Simulation summary

At the r2SCAN level, tetragonal Y₂Al₂Ge₂C (I4/mmm, #139) shows a shear modulus of 68.6 GPa, a Young's modulus of 166 GPa, a Poisson's ratio of 0.21, a volumetric mass density of 5.10 g/cc, a bulk modulus of 95.2 GPa and a universal elastic anisotropy (AU) of 0.48.
According to GAM, rhombohedral CdHgSeTe (R3m, #160) has a volume per atom of 35.6 A^3/atom.
According to r2SCAN, monoclinic Ca₂B₂O₅ (P2₁/c, #14) (at 600 K) has a frequency at 50% cumulative lattice thermal conductivity for 100 nm grains of 78 cm-1 and a frequency at 90% cumulative lattice thermal conductivity for 100 nm grains of 230 cm-1.
At the r2SCAN level, a (100)-oriented surface of orthorhombic Mg₂ZnSeS₂ (Cmc2₁, #36) (outermost layer ZnSe, subsurface S and, on the other side, outermost layer S, subsurface Mg) shows an average surface energy of 0.49 J m⁻² and a mean direction-averaged surface stress (tensile positive) of 0.1 N/m.
At the r²SCAN+D3 level, GeSiS glass (atomic ratio Ge:Si:S = 30:16:54) (remark: a learned potential made the glass) shows a theoretical E_gap (excl. tail states) of 1.991 eV.
According to PBEsol, a Ga-on-Sn substitution (GaSn) (site 2 of 3) in orthorhombic Ca-Ag-Zn-Sn compound Ca₂AgZn₃Sn₄ (C222, #21) (1 in 12) has a substitutional energy of -0.16 eV.
According to r²SCAN shifted to the HSE06 gap, monoclinic lithium niobium oxide LiNb₃O₈ (P2₁/c, #14) has an E_onset (direct absorption, α = 1/μm) of 4.76 eV, a theoretical absorption edge offset above Eg of 0.12 eV, an E_onset (direct absorption, α = 10/μm) of 4.88 eV, an α at 589 nm (direct transitions only) of 0.00 per μm and an ideal solar cell efficiency η (thickness L = 0.5 μm, direct absorption) of 0.0 %.
At the M06-SX level, trigonal sodium hafnium arsenide Na₂HfAs₂ (P3̄m1, #164) shows a theoretical bandgap energy of 0.56 eV.
According to PET-OMat-S+D3(BJ) (machine-learned potential), tetragonal Ga₅P₂Sb₃ (I4̄m2, #119) (on the lattice of Al5P2Sb3) has a lowest zone-centre optic mode frequency (negative when imaginary) of 45.36 cm-1.
According to r2SCAN, hexagonal aluminum zirconium nitride AlZr₃N₂ (P6₃/mmc, #194) has a reflectance (λ = 450 nm) of 53 %, a reflectance (λ = 550 nm) of 63 %, a reflectance (λ = 633 nm) of 64 % and a reflectance (λ = 650 nm) of 64 %.
At the PBEsol+DMFT at 600 K with a fixed double counting, paramagnetic level, hexagonal titanium iron arsenide TiFeAs (P6̄2m, #189) shows a paramagnetic DMFT band gap of 0.0 eV, an effective mass enhancement from dynamical mean-field theory of 2.84, a Sommerfeld constant per formula unit calculated within DMFT of 45.2 mJ/(mol K²), a largest single-axis instantaneous local moment from dynamical mean-field theory of 1.99 μB and a DMFT local moment m_loc on long timescales of 1.16 μB.
According to r²SCAN+rVV10 and r²SCAN, tetragonal cadmium beryllium telluride CdBe₄Te₅ (I4̄m2, #119) has a strongest infrared line wavenumber of 438 cm-1, an integrated intensity of the strongest infrared absorption band of 2057 km/mol, a sum of IR intensities of 3379 km/mol and a largest ωLO among the polar modes of 504 cm-1.
According to r²SCAN+U, monoclinic sodium iron tungsten oxide NaFeW₂O₈ (P2/c, #13) has a W-site Vzz of 19.1 ×10²¹ V/m² and a W-site field-gradient asymmetry parameter of 0.69.
At the r²SCAN shifted to the HSE06 gap level, rhombohedral YCuTeS (R3̄m, #166) shows a theoretical absorption edge offset above Eg of 0.42 eV, an E_onset (direct absorption, α = 10/μm) of 2.58 eV, an α at 589 nm (direct transitions only) of 0.00 per μm and an ideal solar cell efficiency η (thickness L = 0.5 μm, direct absorption) of 13.0 %.
According to HSE06, a neutral interstitial O atom (Oᵢ) in trigonal CdZn₇S₇Se (P3m1, #156) (48-atom cell) has a max. displacement of host atoms of 0.526 Å.
At the r2SCAN level, rhombohedral copper indium tin sulfide CuIn₄SnS₈ (R3m, #160) shows a Cu RMS displacement per axis at 298 K of 0.137 Å, an In RMS displacement per axis at 298 K of 0.107 Å, a Sn RMS displacement per axis at 298 K of 0.107 Å and a S RMS displacement per axis at 298 K of 0.102 Å.